First-principles data

LiZnN (space group F-43m), at 600 K; r²SCAN; median phonon MFP for thermal transport 11 nm; κ-weighted median phonon speed 3.5 km/s; median lifetime of heat-carrying phonons 3.3 ps
YHSe (space group P-6m2), 600 K; r²SCAN; median phonon MFP for thermal transport 24 nm; κ-weighted median phonon speed 2.7 km/s; median lifetime of heat-carrying phonons 8.8 ps
SrScRuO6 (space group P312), at 300 K; r²SCAN; median phonon MFP for thermal transport 13 nm; κ-weighted median phonon speed 2.5 km/s; median lifetime of heat-carrying phonons 4.6 ps
Hf₂TiNi₂Rh₂As₄ (space group Pm), 600 K; r²SCAN; median phonon MFP for thermal transport 25 nm; κ-weighted median phonon speed 2.4 km/s; median lifetime of heat-carrying phonons 8.3 ps
perovskite scandium chromite, 600 K; r2SCAN+U; median phonon MFP for thermal transport 7.1 nm; κ-weighted median phonon speed 4.0 km/s; median lifetime of heat-carrying phonons 1.4 ps
CaFeF4 (space group C2/c), at 300 K; r2SCAN+U; median phonon MFP for thermal transport 9.3 nm; κ-weighted median phonon speed 2.7 km/s; median lifetime of heat-carrying phonons 3.1 ps
lithium iron nitride (space group Ibam), 300 K; r²SCAN; median phonon MFP for thermal transport 18 nm; κ-weighted median phonon speed 5.5 km/s; median lifetime of heat-carrying phonons 3.4 ps
Sr₂PrSbO₆ (space group P2₁/c), 300 K; r²SCAN; median phonon MFP for thermal transport 23 nm; κ-weighted median phonon speed 2.9 km/s; median lifetime of heat-carrying phonons 6.0 ps
CdAlSbSe (space group R3m), 300 K; r2SCAN+rVV10; median phonon MFP for thermal transport 73 nm; κ-weighted median phonon speed 1.9 km/s; median lifetime of heat-carrying phonons 35 ps
Co₅MnSe₈ (cobalt manganese selenide) (space group F-43m), 300 K; r²SCAN; median phonon MFP for thermal transport 94 nm; κ-weighted median phonon speed 2.5 km/s; median lifetime of heat-carrying phonons 37 ps
GaAl₂VO₆ (gallium aluminum vanadium oxide) (space group R3), 600 K; r2SCAN+U; median phonon MFP for thermal transport 18 nm; κ-weighted median phonon speed 4.8 km/s; median lifetime of heat-carrying phonons 3.3 ps
takedaite (tricalcium diborate), 300 K; r²SCAN; median phonon MFP for thermal transport 1.7 nm; κ-weighted median phonon speed 2.7 km/s; median lifetime of heat-carrying phonons 0.76 ps
NiRhTaO₆ (nickel rhodium tantalum oxide) (space group P4₂nm), 300 K; r2SCAN+U; median phonon MFP for thermal transport 68 nm; κ-weighted median phonon speed 3.4 km/s; median lifetime of heat-carrying phonons 18 ps
BiInSeS2 (space group P21/m), at 300 K; r2SCAN+rVV10; median phonon MFP for thermal transport 18 nm; κ-weighted median phonon speed 1.6 km/s; median lifetime of heat-carrying phonons 11 ps
Al2GeO5 (space group Cmcm), at 300 K; r²SCAN; median phonon MFP for thermal transport 64 nm; κ-weighted median phonon speed 4.6 km/s; median lifetime of heat-carrying phonons 11 ps
zincblende aluminium phosphide (space group F-43m), 600 K; r²SCAN; median phonon MFP for thermal transport 75 nm; κ-weighted median phonon speed 4.3 km/s; median lifetime of heat-carrying phonons 13 ps
Ba₃Hf₂VO₉ (barium hafnium vanadium oxide) (space group C2/m), 300 K; r2SCAN+U; median phonon MFP for thermal transport 20 nm; κ-weighted median phonon speed 2.6 km/s; median lifetime of heat-carrying phonons 7.8 ps
ZnSiP (space group Cm), 300 K; r2SCAN+rVV10; median phonon MFP for thermal transport 27 nm; κ-weighted median phonon speed 3.4 km/s; median lifetime of heat-carrying phonons 7.2 ps
Ba3Ca3As4P2 (space group P-62m), at 300 K; r2SCAN+rVV10; median phonon MFP for thermal transport 27 nm; κ-weighted median phonon speed 2.2 km/s; median lifetime of heat-carrying phonons 11 ps
MnAuO₃ (manganese gold oxide) (space group P2₁/m), 600 K; r2SCAN+U; median phonon MFP for thermal transport 31 nm; κ-weighted median phonon speed 2.8 km/s; median lifetime of heat-carrying phonons 11 ps
AgPN₂ (space group I-42d), 600 K; r²SCAN; median phonon MFP for thermal transport 41 nm; κ-weighted median phonon speed 3.3 km/s; median lifetime of heat-carrying phonons 15 ps
AuInO2 (space group R-3m), at 300 K; r²SCAN; median phonon MFP for thermal transport 87 nm; κ-weighted median phonon speed 2.3 km/s; median lifetime of heat-carrying phonons 35 ps
CuScZrSe4 (space group Imma), at 600 K; r²SCAN; median phonon MFP for thermal transport 32 nm; κ-weighted median phonon speed 2.2 km/s; median lifetime of heat-carrying phonons 12 ps
Sr2NdSbO6 (space group P21/c), at 600 K; r²SCAN; median phonon MFP for thermal transport 9.7 nm; κ-weighted median phonon speed 2.9 km/s; median lifetime of heat-carrying phonons 3.2 ps